When N on the O site (N$_{O}$) in quartz (silicon dioxide) (space group P3$_{1}$21, No. 152) (1 out of 18) is calculated with DFT (PBEsol) (remark: doubtful), the maximum local spin moment is 0.510 Bohr magnetons. When TiPt (space group I4$_{1}$/amd, No. 141) is calculated with DFT (PBE), the ΔE$_{f}$ is -0.88 eV atom⁻¹. We ran DFT (r2SCAN) on ScNi$_{2}$Al$_{3}$ (space group P6/mmm, No. 191) and found that its modulus of elasticity in shear is 82 GPa and its E-modulus is 203 GPa. We ran DFT (PBE) on La2MgIr3 (space group R-3m) and found that its crystal density is 12.20 g/cm³, its ΔE vs. competing phases is 73 meV atom⁻¹, its atomization energy per atom is 5.91 eV atom⁻¹ and its DOS at E$_{F}$ is 0.69 per eV per atom. We ran r2SCAN+rVV10 on hexagonal lithium strontium orthophosphate and found that its ΔE$_{f}$ is -2.94 eV atom⁻¹. We ran r2SCAN+U+rVV10 on Mn$_{3}$Cr$_{2}$I$_{12}$ (space group R$\bar{3}$, No. 148) and found that its ΔE$_{f}$ is -0.59 eV atom⁻¹. We ran GLLB-SC on cubic gallium(III) arsenide (under uniaxial strain of +3% in the [001] direction) and found that its directional harmonic mean hole mass ⟨1/m$_{h}$*⟩⁻¹ is 0.077 m0. As measured, unstrained GaAs (zinc blende, F-43m) has a hole mass of 0.5 m_e. When LuOs$_{2}$Ge$_{2}$ (space group I4/mmm, No. 139) is calculated with DFT (r2SCAN), the ΔE$_{f}$ is -0.36 eV atom⁻¹. We ran DFT (PBEsol) on GaInN$_{2}$ (space group P$\bar{4}$m2, No. 115) and found that its volume is 13.3 Å³/atom. We ran PET-MAD corrected by r2SCAN, by classical dynamics on KBiF₄ (space group P4/mmm) (element: F, temperature: 800, vacancies: 0) and found that its log D$_{tr}$ (or upper bound) for F in the ideal lattice from DFT-corrected MLIP MD at T = 800 K is -5.13 cm²/s, its log₁₀ of the 800 K F ionic conductivity σ (defect-free lattice, may be an upper limit) is 0.08 log₁₀ of S/cm and its E$_{a}$ for F diffusion (perfect lattice, DFT-corrected MLIP-MD) is 0.31 eV. We ran DFT (PBE) on Gd$_{4}$Fe$_{9}$Co$_{5}$ (space group R$\bar{3}$m, No. 166) and found that its crystal density is 8.73 g/cm³, its ΔE vs. competing phases is 3 meV atom⁻¹, its atomization energy per atom is 4.77 eV atom⁻¹ and its DOS at E$_{F}$ is 0.93 per eV per atom. We ran DFT (PBEsol) on In$_{2}$AlP$_{2}$Sb (space group P3m1, No. 156) and found that its crystal density is 4.618 g/cm³, its average distance from each atom to its closest neighbor is 2.507 angstrom, its unit cell dimension a is 4.197 angstrom, its c-axis length is 10.38 angstrom and its mean distance between the indium site and the 4 closest atoms is 2.645 angstrom.